DFT results

| Formula | Symmetry | Method | Result |
|---|---|---|---|
| Cr3MnSn2 | P4mm | rSCAN | cell volume V 83.78 Å³; number of formula units Z 1; volume per atom 13.96 Å³ |
| orthorhombic InGaTe3 | #36 | HSE06+D3(BJ) | cell volume V 605.0 Å³; number of atoms in the cell 20 |
| orthorhombic Pt3Ag | #65 | PET-OMat-S (machine-learned potential) | cell volume V (8 atoms) 127.5 Å³ |
| rhombohedral Ba2PCl | #166 | AM05 | cell volume V (hexagonal axes) 420.4 Å³; number of formula units Z 3 |
| Ge2Te3 | C2/m | rev-vdW-DF2 | cell volume V 686.0 Å³; number of formula units Z 4 |
| trigonal In2FeCo9N3 | #164 | SevenNet-l3i5 (machine-learned potential) | cell volume V (Z = 1) 167.2 Å³ |
| monoclinic NbVO5 | #10 | r²SCAN | cell volume V 212.4 Å³; number of formula units Z 2 |
| hexagonal LaPdIn | #189 | PBE | cell volume V (Z = 3) 220.9 Å³; volume per atom 24.55 Å³ |
| PbSe4 | P21 | r2SCAN+rVV10 | cell volume V 566.4 Å³; number of atoms in the cell 20 |
| monoclinic Li2In2GeS6 | #9 | HSE06 | cell volume V 1020 Å³; number of formula units Z 4 |
| Mg3WO6 | R3 | r²SCAN | cell volume V (hexagonal axes) 315.0 Å³; number of atoms in the cell 30 |
| tetragonal Al3As2Sb | #119 | PBE+D3 | cell volume V (12 atoms) 303.1 Å³ |